DFT results

Q: What does r2SCAN+U give for Lu3CuO6 (Ibca)?
A: The volume of the unit cell is 1020 Å³ and the number of formula units Z is 8.

Q: What does OFR2 give for Pb2MgNSb (P4/mmm)?
A: The unit cell volume is 112.6 Å³, the number of formula units Z is 1 and the volume per atom is 22.52 Å³.

Task: estimate the PET-MAD-S 1.6 (machine-learned potential) result for rock salt TiN (Fm-3m).
Answer: unit cell volume 76.32 Å³ and number of formula units Z 4

Q: What does DFT-PBEsol give for příbramite (CuSbSe2)?
A: The volume of the unit cell (Z = 4) is 367.1 Å³.

Q: What does DFT-PBEsol give for ordered Hf0.5Ti0.5O2 (R-3m)?
A: The conventional cell volume (hexagonal axes) is 176.7 Å³ and the number of atoms in the cell is 18.

Task: estimate the DFT-PBEsol result for Zr5GaCd2 (I4/mcm).
Answer: volume of the unit cell 659.1 Å³ and number of formula units Z 4

Task: estimate the Stillinger-Weber (force field) result for Zn6S5Se (P3m1).
Answer: conventional cell volume (12 atoms) 243.9 Å³ and volume per atom 20.32 Å³

Task: estimate the DFT-PBEsol result for Mg2CdZnO4 (Cm).
Answer: unit cell volume 503.8 Å³ and number of formula units Z 6